Computed values

GGA-PBE predicts that α-Zr [No. 194] has a lowest zone-centre optic mode frequency (negative when imaginary) of 74.85 cm^-1, a directionally averaged linear coefficient of thermal expansion (CTE) at 300 K of 6.504 ppm/K, a Grüneisen constant γ at 300 K of 1.031, a C_P(T = 300 K) of 25.09 J/(mol K) and a S(298.15 K) of 41.05 J/(mol K). Experiment gives Zr (P63/mmc) a linear thermal expansion coefficient of 5.85 10⁻⁶/K (hcp, 293 K), a Grüneisen parameter of 0.9 (high-temperature harmonic limit, corrected to fixed volume, thermal expansion and bulk modulus), a heat capacity of 25.5 J/(mol K) (hcp, 298 K) and a standard entropy of 9.18 cal/(mol K) (298 K).
PBEsol, quasi-harmonic to first order, at constant pressure predicts that Ti2CH [No. 156] has a molar heat capacity C_p at 300 K using the PBEsol functional of 62.0 J/(mol K).
a learned potential, harmonic, on a structure that the potential relaxed and DFT didn't predicts that Cl6KTa [No. 82] has an upper-to-lower edge frequency ratio of the lowest phonon band gap (machine-learning potential, 1 if no gap) of 1.14, a zero-point energy from a machine-learned potential of 29.9 meV per atom and a MLIP vibrational entropy S_vib at 298 K of 319.2 J/(mol K).
a learned potential, harmonic, at constant volume, on a structure that the potential relaxed and DFT didn't gives BeMo3Nb3Sn2 [No. 189] (element: Sn) a constant-volume heat capacity C_V at 298 K (MLIP, harmonic approximation) of 200.7 J/(mol K).
GGA-PBEsol gives CsRb3Br4 [Pm-3m] a directionally averaged linear coefficient of thermal expansion (CTE) at 300 K of 40.76 ppm/K, a Grüneisen constant γ at 300 K of 1.684, a C_P(T = 300 K) of 210.00 J/(mol K) and a S(298.15 K) of 446.08 J/(mol K).
PET-OMAD-S (machine-learned potential) gives RbS2Y [No. 166] a S(298.15 K) of 139.44 J/(mol K).
GGA-PBEsol predicts that zinc-blende GaP has a directionally averaged linear coefficient of thermal expansion (CTE) at 300 K of 5.001 ppm/K, a Grüneisen constant γ at 300 K of 0.701, a C_P(T = 300 K) of 43.76 J/(mol K) and a S(298.15 K) of 52.42 J/(mol K). In the lab, GaP (F-43m) shows a linear thermal expansion coefficient of 5.3 10⁻⁶/K (zincblende, single crystal, 300 K, n-type, 1-8e16 cm-3), a Grüneisen parameter of 0.76 (high-temperature value, thermal expansion), a heat capacity of 44.11 J/(mol K) (298.15 K) and a standard entropy of 52.33 J/(mol K) (298 K).
PBEsol, harmonic gives LiRh2Sb [No. 225] (element: Sb) an ω_upper/ω_lower for the first phonon band gap (PBEsol, 1 if none) of 1.8, a PBEsol zero-point energy of 40.0 meV per atom, a PBEsol vibrational entropy S_vib at 298 K of 115.6 J/(mol K), a PBEsol antimony phonon band center of 164 cm^-1, a PBEsol ⟨F⟩ of Sb of 216 N/m and a PBEsol rms displacement of Sb along one axis at 0 K of 0.0316 Å.
PET-OMat, quasi-harmonic to first order, at constant pressure (on a structure that the potential relaxed and DFT didn't) gives CCaHo3 [No. 221] a C_p at 300 K (MLIP) of 123.5 J/(mol K).
PET-OMAD-S (machine-learned potential) predicts that Sr2CaNBi [P4/mmm] has a directionally averaged linear coefficient of thermal expansion (CTE) at 300 K of 18.61 ppm/K, a Grüneisen constant γ at 300 K of 1.777, a C_P(T = 300 K) of 120.75 J/(mol K) and a S(298.15 K) of 192.10 J/(mol K).
a learned potential, harmonic, on a structure that the potential relaxed and DFT didn't gives CoF6KSr [No. 2] an upper-to-lower edge frequency ratio of the lowest phonon band gap (machine-learning potential, 1 if no gap) of 1.04, a zero-point energy from a machine-learned potential of 49.5 meV per atom and a MLIP vibrational entropy S_vib at 298 K of 234.0 J/(mol K).
PBEsol, harmonic, at constant volume gives HfVH3 [P4/nmm] (element: H) a constant-volume heat capacity at 298 K (PBEsol, harmonic approximation) of 53.5 J/(mol K).
PBEsol, quasi-harmonic to first order, at constant pressure, with the electrons' part, if any gives TmIr3B2 [P6/mmm] a molar heat capacity C_p at 300 K using the PBEsol functional of 133.2 J/(mol K).
GGA-PBEsol predicts that 2H-CuO2Sc has a S(298.15 K) of 89.76 J/(mol K).
GGA-PBEsol gives LiCuGa2Te4 [I-4] a directionally averaged linear coefficient of thermal expansion (CTE) at 300 K of 8.237 ppm/K, a Grüneisen constant γ at 300 K of 0.749, a C_P(T = 300 K) of 189.20 J/(mol K) and a S(298.15 K) of 314.00 J/(mol K).
PET-OMAD-S (machine-learned potential) predicts that rock-salt RbCl [Fm-3m] (at 1 GPa) has a directionally averaged linear coefficient of thermal expansion (CTE) at 300 K of 29.11 ppm/K, a Grüneisen constant γ at 300 K of 1.524, a C_P(T = 300 K) of 50.78 J/(mol K) and a S(298.15 K) of 91.84 J/(mol K). Experiment gives RbCl (Fm-3m) at ambient pressure a heat capacity of 51 J/(mol K) (283 K). Experiment gives RbCl (cubic, Fm-3m) at ambient pressure a standard entropy of 96 J/(mol K) (298 K). Experiment gives RbCl (rock salt, Fm-3m) at ambient pressure a Grüneisen parameter of 1.606 (295 K). Experiment gives RbCl (rocksalt, Fm-3m) at ambient pressure a linear thermal expansion coefficient of 35.5 10⁻⁶/K (293 K).
GGA-PBEsol predicts that wurtzite BP (pressure: 8 GPa) has a lowest zone-centre optic mode frequency (negative when imaginary) of 205.9 cm^-1, a directionally averaged linear coefficient of thermal expansion (CTE) at 300 K of 2.131 ppm/K, a linear thermal expansion coefficient perpendicular to the c axis at 300 K of 2.058 ppm/K, a CTE ∥ c at 300 K of 2.278 ppm/K, a Grüneisen constant γ at 300 K of 0.601 and a C_P(T = 300 K) of 28.30 J/(mol K). Measurements on BP (F-43m) at ambient pressure find a heat capacity of 29.6 J/(mol K) (300 K). Measurements on BP (zincblende, F-43m) at ambient pressure find a linear thermal expansion coefficient of 3.65 10⁻⁶/K.
PET-OMAD-S (machine-learned potential) gives C2PdRb2 [No. 164] a lowest zone-centre optic mode frequency (negative when imaginary) of 31.91 cm^-1, a directionally averaged linear coefficient of thermal expansion (CTE) at 300 K of 21.20 ppm/K, a linear thermal expansion coefficient perpendicular to the c axis at 300 K of 35.95 ppm/K, a CTE ∥ c at 300 K of -8.291 ppm/K, a Grüneisen constant γ at 300 K of 1.179 and a C_P(T = 300 K) of 108.40 J/(mol K).
PET-OMAD-S (machine-learned potential) gives ordered KBr0.75Cl0.25 [No. 221] a directionally averaged linear coefficient of thermal expansion (CTE) at 300 K of 42.38 ppm/K, a Grüneisen constant γ at 300 K of 1.682, a C_P(T = 300 K) of 52.16 J/(mol K) and a S(298.15 K) of 95.06 J/(mol K).
GGA-PBEsol gives CaMg3O4 [No. 221] a directionally averaged linear coefficient of thermal expansion (CTE) at 300 K of 13.51 ppm/K, a Grüneisen constant γ at 300 K of 1.871, a C_P(T = 300 K) of 162.96 J/(mol K) and a S(298.15 K) of 140.64 J/(mol K).
PET-MAD corrected by r²SCAN, by thermodynamic integration predicts that F6Na3Sc [No. 14] has a melting temperature T_m of 1150 K, a latent heat of melting from a potential corrected by density functional theory of 67 kJ/mol and a ΔV/V on melting (DFT-corrected MLIP) of 10.7 %. In experiments on it, the melting point is 894 °C (congruent).
PET-OMAD-S (machine-learned potential) predicts that LiS2Y [No. 166] has a S(298.15 K) of 114.24 J/(mol K).
PET-OMAD, anharmonic (SCPH), at 300 K, on a structure that the potential relaxed and DFT didn't predicts that CdSc2S4 [Fd-3m] (temperature: 300) has a MLIP-based SCPH volume V at T = 300 K of 21.89 Å3/atom and a vibrational entropy at 300 K from SCPH with a machine-learning potential of 203.0 J/(mol K).
GGA-PBEsol predicts that B4 MgSe has a lowest zone-centre optic mode frequency (negative when imaginary) of 53.74 cm^-1, a directionally averaged linear coefficient of thermal expansion (CTE) at 300 K of 4.018 ppm/K, a Grüneisen constant γ at 300 K of 0.395, a C_P(T = 300 K) of 46.08 J/(mol K) and a S(298.15 K) of 66.86 J/(mol K). In experiments on MgSe (phase not stated), the standard entropy is 62.8 J/(mol K) (298 K). In experiments on MgSe (rock salt, Fm-3m), the heat capacity is 47.98 J/(mol K) (298 K).